InGaAlAs3 (space group P3m1) by DFT-PBEsol → unit cell volume 147.3 Å³, number of atoms in the cell 6
hexagonal Sr$_{3}$Ca$_{3}$As$_{4}$P$_{2}$ (space group No. 189) by DFT (r2SCAN) → cell volume V 335.7 Å³, number of formula units Z 1